orthorhombic PdGe(011)/cubic LiZn(100) interface by r²SCAN+rVV10 → ideal work of separation (W_sep) 1.97 J/m2, minimum distance across the interface d_min 2.45 Å, work function difference (film minus the substrate) 1.30 eV
tetragonal ZnSnAs2(110)/monoclinic Y2Si2O7(010) interface by r²SCAN+rVV10 → ideal work of separation (W_sep) 0.72 J/m2, minimum distance across the interface d_min 2.04 Å, interface dipole potential 2.45 eV